Calculated properties

Formula & Symmetry & Method & Result \\
\hline
ordered Na$_{0.5}$Li$_{1.5}$Se & P$\bar{4}$m2 & MACE-MPA-0 (machine-learned potential) & lowest optical phonon at the zone centre (negative if imaginary) 94.95 cm⁻¹ \\
Mn$_{2}$ZrS$_{4}$ & P4$_{1}$22 & r2SCAN shifted to the HSE06 gap & refractive index at 589 nm (across c) 3.19; refractive index at 589 nm (along c) 3.16 \\